Computed values

At the r2SCAN, harmonic, at constant volume level, hexagonal CdCsP (P6_3/mmc) shows a harmonic heat capacity C_V at 298 K (r2SCAN) of 71.7 J/(mol K). At the a learned potential, harmonic, at constant volume, on a structure that the potential relaxed and DFT didn't level, hexagonal Bi2RuHf6 (P-62m) (element: Ru, at: L) shows a MLIP harmonic C_V(298 K) of 218.7 J/(mol K). According to PBEsol, rhombohedral AlBP2 (R3m) has a S at 298.15 K of 65.44 J/(mol K). At the PBEsol level, Zr4CN3 (Pm-3m) shows a lowest q = 0 optical phonon frequency ν_opt (minus sign if imaginary) of 209.7 cm-1, an isotropically averaged linear thermal expansion coefficient (TEC) at 300 K of 5.963 10⁻⁶/K, a Grüneisen γ(300 K) of 1.738, a C_P(T = 300 K) of 157.60 J/(mol K) and a S at 298.15 K of 142.88 J/(mol K). According to PET-OMAD, anharmonic (SCPH), at 300 K (on a structure that the potential relaxed and DFT didn't), hexagonal CdNaSb (P6_3mc) (temperature: 300) has a mean atomic volume at 300 K by SCPH with a machine-learned force field (MLFF) of 25.96 Å³ per atom and a vibrational entropy at 300 K from SCPH with a machine-learning potential of 129.6 J/(mol K). At the PBE level, cubic barium stannate (BaSnO3) (P = 5 GPa) shows a lowest q = 0 optical phonon frequency ν_opt (minus sign if imaginary) of 126.4 cm-1, an isotropically averaged linear thermal expansion coefficient (TEC) at 300 K of 8.813 10⁻⁶/K, a Grüneisen γ(300 K) of 1.753, a C_P(T = 300 K) of 105.40 J/(mol K) and a S at 298.15 K of 126.85 J/(mol K). Experimentally, BaSnO3 (Pm-3m) at ambient pressure has a linear thermal expansion coefficient of 9.3 10⁻⁶/K (ceramic, 300 to 1773 K, 95% dense, dilatometry). At the PBEsol, quasi-harmonic to first order, at constant pressure, with the electrons' part, if any level, tetragonal NiYC (P4_2/mmc) shows a molar heat capacity C_p at 300 K using the PBEsol functional of 61.2 J/(mol K). According to PET-OMAD-S (machine-learned potential), wurtzite indium antimonide (InSb) (initial structure: wurtzite) has a lowest q = 0 optical phonon frequency ν_opt (minus sign if imaginary) of 32.89 cm-1, an isotropically averaged linear thermal expansion coefficient (TEC) at 300 K of -1.036 10⁻⁶/K, an α_⊥c(300 K) of -2.957 10⁻⁶/K, a c-axis coefficient of thermal expansion (CTE) at 300 K of 2.806 10⁻⁶/K, a Grüneisen γ(300 K) of -0.120 and a C_P(T = 300 K) of 48.40 J/(mol K). In the lab, InSb (F-43m) shows a linear thermal expansion coefficient of 4.9 10⁻⁶/K (293 to 333 K) and a Grüneisen parameter of 0.5 (298 K). In the lab, InSb (I, F-43m) shows a linear thermal expansion coefficient of 5.04 10⁻⁶/K (single crystal, 300 K). In the lab, InSb (zincblende, F-43m) shows a linear thermal expansion coefficient of 4.9 10⁻⁶/K (300 K) and a heat capacity of 49.2 J/(mol K) (300 K). At the r2SCAN, quasi-harmonic to first order, at constant pressure, with the electrons' part, if any level, rhombohedral Zn15Tm2Li2 (R-3m) shows a C_P (r²SCAN, T = 300 K) of 466 J/(mol K). According to PBEsol, harmonic, tetragonal RhThP (I4_1md) has an edge ratio ν_high/ν_low of the lowest-frequency vibrational band gap calculated with PBEsol (1 if no gap opens) of 1.66, a PBEsol zero-point energy of 30.4 meV/atom and a S_vib (298 K, PBEsol) of 110.4 J/(mol K). According to PBEsol, quasi-harmonic to first order, at constant pressure, with the electrons' part, if any, cubic Laves phase LuCo2 (Fd-3m) has a molar heat capacity C_p at 300 K using the PBEsol functional of 75.0 J/(mol K). At the PBEsol level, tetragonal CuIr (P4/mmm) shows a lowest q = 0 optical phonon frequency ν_opt (minus sign if imaginary) of 171.5 cm-1, an isotropically averaged linear thermal expansion coefficient (TEC) at 300 K of 10.18 10⁻⁶/K, a Grüneisen γ(300 K) of 2.430, a C_P(T = 300 K) of 50.56 J/(mol K) and a S at 298.15 K of 73.48 J/(mol K).